At the r2SCAN meta-GGA level, orthorhombic Sc2NiPt (space group Amm2) shows an imaginary part of the interband dielectric function at 0.5 eV of 42, an imaginary part of the interband dielectric function at 0.75 eV of 35, an imaginary part of the interband dielectric function at 1 eV of 27, an imaginary part of the interband dielectric function at 1.25 eV of 26, an imaginary part of the interband dielectric function at 1.5 eV of 24 and an imaginary part of the interband dielectric function at 2 eV of 19.
According to r2SCAN meta-GGA, tetragonal LaYRh2B2N2 (space group P4mm) has an imaginary part of the interband dielectric function at 0.5 eV of 9.5, an imaginary part of the interband dielectric function at 0.75 eV of 12, an imaginary part of the interband dielectric function at 1 eV of 5.3, an imaginary part of the interband dielectric function at 1.25 eV of 6.4, an imaginary part of the interband dielectric function at 1.5 eV of 9.6 and an imaginary part of the interband dielectric function at 2 eV of 12.
At the r2SCAN meta-GGA level, tetragonal NiZn4 (space group I4/m) shows an imaginary part of the interband dielectric function at 3 eV of 16 and an imaginary part of the interband dielectric function at 5 eV of 6.3.
According to r2SCAN meta-GGA, tetragonal AgAu2In2 (space group P4/mbm) has an imaginary part of the interband dielectric function at 0.5 eV of 93, an imaginary part of the interband dielectric function at 0.75 eV of 58, an imaginary part of the interband dielectric function at 1 eV of 44, an imaginary part of the interband dielectric function at 1.25 eV of 37, an imaginary part of the interband dielectric function at 1.5 eV of 25 and an imaginary part of the interband dielectric function at 2 eV of 14.